Simulation summary

Fe₃Co₂Al₃ (space group R3m) by r²SCAN → total magnetic moment 0.00 μB per formula unit
Fe4Sb5O13 (space group P-1) by mBEEF (remark: not the ground state) → magnetic moment 19.00 μB/formula unit